Sc2OSe2 [C2/m] / HSE06 + SOC / undoped Seebeck coefficient (900 K) 106 μV/K
dithallium tritelluride [C2/c] / HSE06 + SOC / undoped Seebeck coefficient (best conducting, 600 K) -483 μV/K / undoped Seebeck coefficient (best conducting, 900 K) -367 μV/K / undoped Seebeck coefficient (second, 600 K) -340 μV/K / undoped Seebeck coefficient (second, 900 K) -30 μV/K / undoped Seebeck coefficient (third, 600 K) 156 μV/K / undoped Seebeck coefficient (third, 900 K) -256 μV/K
Ti3Pt4Sb4 [I-42m] / r²SCAN + SOC (remark: The undoped crystal's own electrons and holes change the coefficient by 10 μV/K or more up to 10¹⁹ per cm³ at 900 K, and the second set's often at heavier doping and lower temperature too. Those values hang on the gap, and on giving electrons and holes the same relaxation time. HSE06 gives these bands a gap of 1.37 eV) / undoped Seebeck coefficient (600 K) 46 μV/K / undoped Seebeck coefficient (900 K) 74 μV/K
HoPdBi [F4̄3m] / hybrid DFT (HSE06) / undoped Seebeck coefficient (300 K) -26 μV/K / undoped Seebeck coefficient (600 K) 52 μV/K / undoped Seebeck coefficient (900 K) 34 μV/K
LiMoS₂ [P1̄] / r²SCAN + SOC (remark: The undoped crystal's own electrons and holes change the coefficient by 10 μV/K or more up to 10¹⁹ per cm³ at 900 K, and the second set's often at heavier doping and lower temperature too. Those values hang on the gap, and on giving electrons and holes the same relaxation time. r2SCAN usually makes a gap too narrow. HSE06 gives these bands a gap of 1.59 eV) / undoped Seebeck coefficient (best conducting, 600 K) -549 μV/K / undoped Seebeck coefficient (best conducting, 900 K) -260 μV/K / undoped Seebeck coefficient (second, 600 K) -601 μV/K / undoped Seebeck coefficient (second, 900 K) -398 μV/K / undoped Seebeck coefficient (third, 600 K) -445 μV/K / undoped Seebeck coefficient (third, 900 K) -298 μV/K
InGa₂N₃ [Cmc2₁] / r²SCAN + SOC / undoped Seebeck coefficient (a, 900 K) -598 μV/K / undoped Seebeck coefficient (b, 900 K) -599 μV/K / undoped Seebeck coefficient (c, 900 K) -621 μV/K
BaErCuS3 [Cmcm] / r²SCAN + SOC / undoped Seebeck coefficient (a, 900 K) -428 μV/K / undoped Seebeck coefficient (b, 900 K) -567 μV/K / undoped Seebeck coefficient (c, 900 K) -260 μV/K
MgHg₄S₅ [I4̄m2] / r²SCAN + SOC (remark: The undoped crystal's own electrons and holes change the coefficient by 10 μV/K or more up to 10¹⁹ per cm³ at 600 K and up to 10¹⁹ at 900 K, and the second set's often at heavier doping and lower temperature too. Those values, of which some even have their sign reversed, hang on the gap, and on giving electrons and holes the same relaxation time. r2SCAN usually makes a gap too narrow) / undoped Seebeck coefficient (a, 300 K) -485 μV/K / undoped Seebeck coefficient (a, 600 K) -234 μV/K / undoped Seebeck coefficient (a, 900 K) -156 μV/K / undoped Seebeck coefficient (c, 300 K) -576 μV/K / undoped Seebeck coefficient (c, 600 K) -310 μV/K / undoped Seebeck coefficient (c, 900 K) -226 μV/K
WMo2Se2S4 [P3m1] / HSE06 + SOC / undoped Seebeck coefficient (600 K) -277 μV/K / undoped Seebeck coefficient (900 K) -193 μV/K
o-silicon phosphide / r²SCAN + SOC / undoped Seebeck coefficient (a, 900 K) -625 μV/K / undoped Seebeck coefficient (b, 900 K) -757 μV/K / undoped Seebeck coefficient (c, 900 K) 269 μV/K
Sr5Sn2P6 [Pbam] / r²SCAN + SOC (remark: The undoped crystal's own electrons and holes change the coefficient by 10 μV/K or more up to 10¹⁸ per cm³ at 600 K and up to 10¹⁹ at 900 K, and the second set's often at heavier doping and lower temperature too. Those values hang on the gap, and on giving electrons and holes the same relaxation time. r2SCAN usually makes a gap too narrow. HSE06 gives these bands a gap of 1.02 eV) / undoped Seebeck coefficient (a, 600 K) -445 μV/K / undoped Seebeck coefficient (a, 900 K) -235 μV/K / undoped Seebeck coefficient (b, 600 K) -382 μV/K / undoped Seebeck coefficient (b, 900 K) -211 μV/K / undoped Seebeck coefficient (c, 600 K) -122 μV/K / undoped Seebeck coefficient (c, 900 K) -161 μV/K
InSbS₄ [P2/m] / r²SCAN + SOC (remark: The undoped crystal's own electrons and holes change the coefficient by 10 μV/K or more up to 10¹⁸ per cm³ at 600 K and up to 10¹⁹ at 900 K, and the second set's often at heavier doping and lower temperature too. Those values, of which some even have their sign reversed, hang on the gap, and on giving electrons and holes the same relaxation time. r2SCAN usually makes a gap too narrow. HSE06 gives these bands a gap of 1.13 eV) / undoped Seebeck coefficient (third, 300 K) -355 μV/K / undoped Seebeck coefficient (third, 600 K) -232 μV/K / undoped Seebeck coefficient (third, 900 K) -151 μV/K